Computed values

formula, symmetry, theory, result
C7H6ClNS, P21/c, r2SCAN+rVV10, "electrons per atom (filled shells, C 2p) 2.7; band centre from the valence band top (filled shells, C 2p) -5.15 eV; electrons per atom (filled shells, H 1s) 0.6; band centre from the valence band top (filled shells, H 1s) -6.57 eV; electrons per atom (filled shells, N 2p) 4.0; band centre from the valence band top (filled shells, N 2p) -6.03 eV"
CsRbCo2Cl6, C2/c, r2SCAN+U+rVV10, "electrons per atom (filled shells, Cl 3p) 5.7; band centre from the valence band top (filled shells, Cl 3p) -1.66 eV"
PbB₂S₄, #14, r2SCAN, "electrons per atom (filled shells, Pb 6s) 2.0; band centre from the valence band top (filled shells, Pb 6s) -7.10 eV; electrons per atom (filled shells, Pb 6p) 1.4; electrons per atom (filled shells, B 2p) 2.3; electrons per atom (filled shells, S 3p) 4.4; band centre from the valence band top (filled shells, S 3p) -2.95 eV"
ordered Pt₃Ga₀.₅Al₀.₅, #123, r2SCAN, "electrons per atom (filled shells, Al 3p) 2.1; band centre from the Fermi level (filled shells, Al 3p) -5.06 eV"